First-principles data

Compound & Symmetry & Functional & Result \\
\hline
orthorhombic ScB₂N₃ & Amm2 & rev-vdW-DF2 & unit cell volume 225.7 Å³; number of atoms in the cell 24 \\
orthorhombic Mo₂Zr₃HfSi₄ & Amm2 & PET-MAD-S 1.6 (machine-learned potential) & volume of the unit cell 338.3 Å³; number of formula units Z 2 \\
tetragonal sulfurous anhydride & P4₂/mnm & r²SCAN+D3(BJ) & volume of the conventional unit cell (6 atoms) 61.04 Å³ \\
rhombohedral Zn₄CdS₅ & R3m & PW91 & conventional cell volume (hexagonal axes) 632.2 Å³; number of formula units Z 3 \\